Calculated properties

* Li₃Ag₃Sn (space group R3m), (112̄0) surface: the study of adsorption in HSE06+D4 (starting from r2SCAN+rVV10's structures) adsorption energy of H by HSE06+D4 -0.36 eV